DFT results

Q: What does DFT-r2SCAN give for Ag2ScF6 (silver scandium fluoride) in Pnnm, #58?
A: The magnetic transition temperature from mean-field theory (MFT) is 161 K, the paramagnetic Curie–Weiss temperature is 161 K and the magnon bandwidth is 342 meV.